Simulation summary

HSEsol predicts that rhombohedral CrGaO3 (space group R-3, no. 148) has a unit cell volume (hexagonal axes) of 282.6 Å³, a number of formula units Z of 6 and a volume per atom of 9.420 Å³.

r2SCAN gives Na3CuO3 (space group P42/mnm) a unit-cell volume (28 atoms) of 368.2 Å³ and a volume per atom of 13.15 Å³.

r2SCAN+rVV10 predicts that tetragonal Be9Sb2SiTe8 (space group P-4m2, no. 115) has a conventional cell volume (Z = 4) of 1824 Å³.

r2SCAN+rVV10 predicts that trigonal NbTaAg2Te5 (space group P3m1, no. 156) has a conventional cell volume (Z = 1) of 235.5 Å³.

r2SCAN gives B1 PbS a conventional cell volume of 213.2 Å³ and a number of formula units Z of 4.

PBE predicts that MoPt (space group Pmma) has a unit cell volume of 61.28 Å³ and a number of formula units Z of 2.

MACE-MPA-0 (machine-learned potential) gives orthorhombic GaIn2Sb3 (space group Imm2, no. 44) a cell volume of 406.4 Å³ and a number of formula units Z of 2.

r2SCAN gives monoclinic Zn5Zr (space group P2/m, no. 10) a unit-cell volume of 93.80 Å³ and a number of formula units Z of 1.

r2SCAN gives tetragonal Au2Ca5Ge (space group I4/mcm, no. 140) a cell volume of 888.0 Å³, a number of formula units Z of 4 and a volume per atom of 27.75 Å³.

r2SCAN+rVV10 gives orthorhombic AgKRbAs (space group Ama2, no. 40) a cell volume V (16 atoms) of 489.6 Å³.

SevenNet-0 (machine-learned potential) gives rhombohedral Ga2PSb (space group R3m, no. 160) a conventional cell volume (hexagonal axes) of 298.2 Å³ and a number of atoms in the cell of 12.

PBEsol gives rhombohedral ErOF a unit cell volume (hexagonal axes, 18 atoms) of 229.9 Å³.

r2SCAN gives hexagonal CrN (space group P63/mmc, no. 194) a unit cell volume (4 atoms) of 35.36 Å³.

PBEsol predicts that trigonal WTaSiC3 (space group P3m1, no. 156) has a unit cell volume (6 atoms) of 73.48 Å³.

optB88-vdW predicts that beta-tungsten oxide (W10O29) has a unit-cell volume of 1097 Å³, a number of formula units Z of 2 and a volume per atom of 14.06 Å³.

PBE predicts that CaSeO3 (space group P213) has a volume of the unit cell (Z = 4) of 304.6 Å³.

vdW-DF-cx gives tetragonal AlGaZr (space group P4/nmm, no. 129) a volume of the unit cell of 106.0 Å³, a number of formula units Z of 2 and a volume per atom of 17.67 Å³.

r2SCAN predicts that hexagonal Cu3Ba2Si (space group P6/mmm, no. 191) has a unit cell volume (12 atoms) of 300.6 Å³.

r2SCAN+rVV10 gives monoclinic CrTl4Se4 (space group C2/m, no. 12) a cell volume V of 470.2 Å³ and a number of formula units Z of 2.

r2SCAN gives tetragonal Sn4Au3AgBa2 (space group P-4m2, no. 115) a unit cell volume of 263.6 Å³ and a number of formula units Z of 1.

r2SCAN+rVV10 predicts that triclinic MoLiS2 (space group P-1, no. 2) has a cell volume V of 243.7 Å³, a number of formula units Z of 4 and a volume per atom of 15.23 Å³.

r2SCAN predicts that K2AcReO6 (space group Fm-3m) has a volume of the conventional unit cell (Z = 4) of 652.0 Å³.

r2SCAN gives face-centered cubic Cu a volume of the conventional unit cell of 45.85 Å³, a number of atoms in the cell of 4 and a volume per atom of 11.46 Å³.

r2SCAN gives orthorhombic SnHfO4 (space group Pmn21, no. 31) a unit cell volume (Z = 2) of 148.1 Å³.

LAK predicts that monoclinic MnSiO3 (space group P21/c, no. 14) has a cell volume V (40 atoms) of 468.8 Å³.

PBE gives monoclinic ZrGe2SiO8 (space group C2, no. 5) a volume of the unit cell (Z = 2) of 422.7 Å³.

r2SCAN predicts that rhombohedral Ga3InP3Sb (space group R3m, no. 160) has a unit cell volume (hexagonal axes) of 568.5 Å³ and a number of formula units Z of 3.

PET-OMat-S+D3(BJ) (machine-learned potential) gives trigonal CdRbSbCl6 (space group P312, no. 149) a conventional cell volume (9 atoms) of 288.3 Å³.

optB88-vdW predicts that C5H8N4O4 (space group Cc) has a cell volume of 762.1 Å³ and a number of atoms in the cell of 84.

r2SCAN predicts that tetragonal AuRuSc2C (space group P4/mmm, no. 123) has a volume of the unit cell of 79.85 Å³ and a number of formula units Z of 1.

SevenNet-0 (machine-learned potential) gives tetragonal NbLaS4 (space group I41/a, no. 88) a cell volume of 594.1 Å³, a number of formula units Z of 4 and a volume per atom of 24.75 Å³.

PBEsol gives La3Y2GaSe4 (space group Cm) a cell volume (Z = 2) of 522.7 Å³.